Computed values

[PET-OMat-S (machine-learned potential)] NiSnGe in F-43m: lowest Γ-point phonon frequency excluding acoustic modes (imaginary reported as negative) = 142.7 cm^-1
[r2SCAN meta-GGA] Ca2CrN3 in P-1, temperature: 300 K: a-axis κph within one 100 nm crystallite = 3.1 W/mK, intragrain lattice thermal conductivity along b for a grain size of 100 nm = 4.5 W/mK, lattice thermal conductivity along the c axis within a single 100 nm grain = 4.9 W/mK
[r2SCAN with HSE06 band edges] Bi2Ge3O9 in P63/m, aluminum at the germanium position (remark: further charges may be stable): no. of unpaired electrons for defect charge 0 = 1, no. of unpaired electrons for defect charge -1 = 0.00
[r2SCAN meta-GGA] SrSn2 in Fd-3m: electric field gradient Vzz at Sr = 0.00 ×10²¹ V/m², electric field gradient Vzz at Sn = 11.0 ×10²¹ V/m², Sn quadrupolar asymmetry parameter ηQ = 0.00
[r2SCAN meta-GGA] Co5Ga6 (001) in Immm, thickness t = 12.0 Å: mean nearest-neighbour (NN) spacing = 2.405 Å, film thickness (nucleus to nucleus) = 10.39 Å, shortest interatomic distance = 2.355 Å
[r2SCAN+rVV10] BaRhAs2 (001) in Cmcm: E_surf = 0.82 J/m²
[HSE06 + spin-orbit coupling] C40 CrSi2: Seebeck coefficient at zero doping and 900 K with 1/τ(E) ∝ DOS(E) = 206 uV/K
[r2SCAN meta-GGA] YNb2Ge2 in I4/mmm: electric field gradient Vzz at Y = -5.98 ×10²¹ V/m², Y quadrupolar asymmetry parameter ηQ = 0.00, electric field gradient Vzz at Nb = 3.31 ×10²¹ V/m², Nb quadrupolar asymmetry parameter ηQ = 0.00, Nb quadrupolar coupling constant CQ (absolute value) = 25.6 MHz, maximum niobium nuclear quadrupole resonance (NQR) frequency = 4.27 MHz
[r2SCAN+rVV10 and r2SCAN] C6H12Li2O12S2 in P-1: Frohlich constant for electrons = 7.64, Fröhlich electron-phonon coupling parameter for holes = 8.79, average energy of the polar longitudinal-optic modes = 73 meV
[r2SCAN meta-GGA] CaAuGa2Al in Imm2: resistivity–mean free path product along the worst axis = 15.3 ×10⁻¹⁶ Ω m²
[PET-OMAD-S (machine-learned potential)] Zr4Mo in C2/m (remark: without LO-TO splitting): ω_max(Γ) = 192 cm^-1
[r2SCAN + spin-orbit coupling] C20H28Br2N8 in P-1: hole-band spin splitting = 0.00 meV, k-linear spin-splitting coefficient of the valence band = 0.00 eV Å, conduction-band spin splitting = 0.00 meV, linear spin-splitting coefficient of the conduction band = 0.00 eV Å
[r2SCAN meta-GGA] ZrMnRh2 (100) in P4/mmm, top layer ZrRh, then MnRh and, on the other side, top layer MnRh, then ZrRh: average surface energy of the two slab faces = 2.04 J/m², directionally averaged mean tensile surface stress f = 2.6 N/m
[HSE06 hybrid DFT] kesterite-type Cu2ZnSnS4, missing copper atom, Wyckoff 2c, x = 0, y = 0.5, z = 0.25: (0/−) level relative to the valence band maximum = 0.06 eV, (0/−) level's depth below the conduction band minimum = 1.25 eV
[r2SCAN+rVV10] C16H14CuIN2S3 in P-1: calculated lowest direct bandgap = 1.94 eV, calculated energy gap including spin-orbit interaction = 1.86 eV
[r2SCAN+rVV10] Ba2Ni2Ge in R-3m: energy width ΔE of the hyperbolic window = 0.00 eV, average interband ε₂ between 800 and 2500 nm = 18
[r2SCAN meta-GGA] BiScNbO6 in P42nm: formation energy from the elements = -2.52 eV per atom
[r2SCAN+SOC] Tl2PdClBr3 in Amm2: formation energy from the elements = -0.85 eV per atom
[GGA-PBEsol] Ga2B5N6P in R3m: lowest Γ-point phonon frequency excluding acoustic modes (imaginary reported as negative) = 85.41 cm^-1
[r2SCAN meta-GGA] Y2Ni3 in Fdd2: resistivity–mean free path product along the worst axis = 38.3 ×10⁻¹⁶ Ω m²
[r2SCAN meta-GGA] TiCoRuZn in P4mm: partial DOS of Ti 3d states at EF per eV and Ti atom = 0.40, partial DOS of Co 3d states at EF per eV and Co atom = 0.67, partial DOS of Ru 4d states at EF per eV and Ru atom = 0.49, partial DOS of Zn 3d states at EF per eV and Zn atom = 0.024
[MACE-MPA-0 (machine-learned potential)] A15 Nb3Sn in Pm-3n, +1% uniaxial deformation along [111] (remark: without LO-TO splitting): ω_max(Γ) = 145 cm^-1
[r2SCAN with HSE06 band edges] SrSnSi3O9 in P-6c2, aluminum at the silicon position (remark: further charges may be stable): spectral width of the emission at T = 300 K (e⁻ capture, initial q = 0) = 0.75 eV
[r2SCAN+U shifted to the HSE06 gap] BiFeF6 in R-3: direct optical absorption onset E_onset at 1 μm⁻¹ = 4.28 eV, calculated absorption threshold measured from the band-gap energy = 0.09 eV, direct optical absorption onset E_onset at 10 μm⁻¹ = 4.45 eV, α at 589 nm (direct transitions only) = 0.00 per μm, η_max of an ideal 0.5 μm thick solar cell (direct transitions only) = 0.0 %